r2SCAN meta-GGA predicts that Y2PtAuAl4 in Amm2 has a second-order elastic constant C44 of 62.6 GPa, a second-order elastic constant C55 of 66.0 GPa and a second-order elastic constant C66 of 100 GPa.
r2SCAN meta-GGA predicts that SrSn in Pnma, #62 has a second-order elastic constant C44 of 25.9 GPa, a second-order elastic constant C55 of 21.1 GPa and a second-order elastic constant C66 of 31.7 GPa.